DFT results

Li$_{3}$PmBi$_{2}$ (P$\bar{3}$m1, No. 164) was studied in r2SCAN, where its states at Fermi level with spin-orbit coupling equals 0.08 per eV per atom.

Within r2SCAN, MoPd$_{6}$Zn (P4/mmm, No. 123) is found to have a shear modulus of 82.2 GPa, a Young's modulus of 216 GPa, a Poisson ratio of 0.31, a density of 11.3 g/cm³, a hydrostatic bulk modulus of 192 GPa and a universal anisotropy index of 0.46.

Within r2SCAN, Ta$_{2}$VIr (Fm$\bar{3}$m, No. 225) is found to have an energy of formation of -0.43 eV per atom.

MgIn$_{2}$SnAs$_{4}$ (I$\bar{4}$2m, No. 121) was studied in r2SCAN+rVV10, where its elastic constant (C11) equals 80.2 GPa, its elastic constant (C12) equals 46.1 GPa, its elastic constant (C13) equals 46.4 GPa, its elastic constant (C33) equals 78.9 GPa, its elastic constant (C44) equals 36.3 GPa and its elastic constant (C66) equals 35.1 GPa.

Within r2SCAN, AlHfNbO$_{6}$ (P2$_{1}$/c, No. 14) is found to have a volume of 10.6 Å³ per atom.

ZrMoGa$_{3}$ (C2/m, No. 12) was studied in r2SCAN, where its net moment equals 0.00 μB per atom.

Within HSE06, Rb3NiF7 (P4/mbm) is found to have a calculated band gap of 2.86 eV.

Within r2SCAN+rVV10 with HSE06 band edges, cubic FeCo (110) deposited on monoclinic TiS$_{3}$ (001) (remark: this method failed a lab check: a barrier's change between two metals on one substrate) is found to have an electron barrier of 0.279 eV and a hole barrier of 0.807 eV.

Tl$_{2}$PbO$_{4}$ (Pnma, No. 62) was studied in r2SCAN, where its net moment equals 0.00 μB per atom.

Within r2SCAN+rVV10, the (110) facet of MgZr$_{3}$N (Pm$\bar{3}$m, No. 221) is found to have a surface energy of 2.26 J/m².

Pb2SnSTeSe (C2, no. 5) was studied in PBEsol (remark: doubtful: it relaxed to a cell whose proportions differ from the given one's by over 8%), where its highest zone-centre vibration of the computed cell equals 170.7 cm⁻¹ and its energy of mixing from Pb2SnSSe2 and Pb2SnSTe2 in the Imm2 structure equals 14.39 meV/atom.

Within PBEsol, Ti$_{3}$Ir$_{2}$ZnGaAl$_{2}$ (Amm2, No. 38) is found to have a resistivity at 300 K of 90.2 μΩ cm.

A neutral Pt-on-Zn antisite (next to 8 La) in La$_{6}$PtZn$_{5}$ (C2/m, No. 12) (supercell size: 36 atoms) was studied in HSE06, where its density of states within about 0.4 eV of the Fermi level equals 0.625 states/eV per atom.

YRh3O6 (Cmmm) was studied in r2SCAN, where its mean Bader charge (Y) equals 2.25 e, its mean Bader charge (Rh) equals 1.35 e and its mean Bader charge (O) equals -1.05 e.

Within r2SCAN shifted to the HSE06 gap+SOC, Bi$_{3}$SCl$_{7}$ (P3m1, No. 156) is found to have a refractive index at 589 nm (across c) of 2.50 and a refractive index at 589 nm (along c) of 2.34.

Within LDA, CaZrO$_{3}$ (R$\bar{3}$c, No. 167) is found to have a hole mass (harmonic mean over directions) of 0.742 m_e.

Within r2SCAN, Mg$_{2}$PdPt$_{6}$ (P4$_{2}$/mnm, No. 136) is found to have a volume of 15.3 Å³ per atom.

Ti$_{4}$C$_{2}$TeSe (P$\bar{6}$m2, No. 187) was studied in PBEsol (remark: without LO-TO splitting), where its top optical phonon equals 592 cm⁻¹.

Within r2SCAN, Sc$_{2}$Mg$_{3}$In (Fmmm, No. 69) is found to have a states at the Fermi level of 0.69 per eV per atom.

Within HSE06, Rb$_{2}$CoPt$_{2}$S$_{4}$ (C2/m, No. 12) is found to have a calculated least direct gap of 2.26 eV and a calculated band gap with spin-orbit coupling of 1.99 eV.

Ta-site Ti in Ca$_{4}$Ta$_{2}$O$_{9}$ (P2$_{1}$/c, No. 14) (Wyckoff 4e, x = 0.33, y = 0.51, z = 0.16) was studied in r2SCAN with HSE06 band edges, where its transition level above valence band (+2/+1) equals 0.92 eV, its transition level below conduction band (+2/+1) equals 4.66 eV, its transition level above valence band (+1/-1) equals 1.29 eV, its transition level below conduction band (+1/-1) equals 4.29 eV, its transition level above valence band (-1/-2) equals 5.32 eV and its transition level below conduction band (-1/-2) equals 0.26 eV.

The (212) facet of FeAu$_{3}$ (P4/mmm, No. 123) was studied in r2SCAN, where its surface energy equals 1.06 J/m².

Within PBEsol, HfZrRh$_{4}$ (F$\bar{4}$3m, No. 216) is found to have a volume of 16.0 Å³ per atom.

Within r2SCAN+rVV10 shifted to the HSE06 gap, CaPb$_{2}$Br$_{6}$ (R$\bar{3}$m, No. 166) is found to have a refractive index at long wavelengths of 2.07, an electronic permittivity of 4.29, a refractive index at 589 nm of 2.16, a birefringence at long wavelengths of 0.052, a birefringence at 589 nm of 0.059 and a Abbe number of 17.